| formula | symmetry | case | functional | remark | result |
|---|---|---|---|---|---|
| rhombohedral AgCl6CrLi2 | R3 | - | r2SCAN+U shifted to the HSE06 gap | - | refractive index at 589 nm (across c) 2.00; refractive index at 589 nm (along c) 2.02 |
| rhombohedral CGaTa2 | R3m | - | GGA-PBEsol | - | lowest optical phonon at the zone centre (negative if imaginary) 110.2 cm⁻¹ |
| rhombohedral LaScSe2 | R3m | - | r2SCAN meta-GGA | - | states at the Fermi level 0.34 per eV per atom |
| orthorhombic NaO4V2 | Pmmn | - | r2SCAN+U | - | elastic constant (C44) 17.7 GPa; elastic constant (C55) 112 GPa; elastic constant (C66) 8.6 GPa |
| majindeite (Mg2Mo3O8) | - | vacant Mo site | HSE06 hybrid DFT | - | transition level above valence band (+2/+1) 0.73 eV; transition level below conduction band (+2/+1) 2.25 eV; transition level above valence band (+1/0) 1.12 eV; transition level below conduction band (+1/0) 1.86 eV; transition level above valence band (0/-1) 1.75 eV; transition level below conduction band (0/-1) 1.23 eV |
| tetragonal PtSiSn2Sr | I4mm | - | r2SCAN meta-GGA | - | wavelength (dip in reflectance) 660 nm; reflectance (dip in reflectance) 50 % |
| tetragonal ordered Hf0.75Zr0.25O2 | I-42m | Nb-on-Zr substitution | r2SCAN with HSE06 band edges | - | zero phonon line (hole capture at charge 0) 3.96 eV; relaxation energy (hole capture at charge 0) 1.00 eV; mean phonon energy (hole capture at charge 0) 67 meV; lower bound on the Huang Rhys factor (hole capture at charge 0) 15.0; emission peak if radiative (hole capture at charge 0) 2.96 eV |
| monoclinic MnNiO7V2 | C2 | - | r2SCAN meta-GGA | not the ground state | magnetic moment 0.6 μB per atom |
| tetragonal Co3Fe2Mn | P4/mmm | - | r2SCAN meta-GGA | - | unscreened plasma energy of free electrons 4.76 eV; least unscreened plasma energy over polarisations 4.65 eV; sunlight absorbed by an opaque piece 42 %; daylight through a 10 nm film 20 %; width of hyperbolic range 0.00 eV |
| Y2C electride | R-3m | - | SCAN | - | formation energy -0.4 eV per atom |
| C3H4KN9O3 | P-1 | - | r2SCAN+rVV10 | - | formation energy -0.1 eV per atom |
| rhombohedral F6NiRe | R-3 | - | r2SCAN+U | - | site moments (Ni) -1.74 μB; site moments (Re) 1.47 μB; site moments (F) 0.04 μB |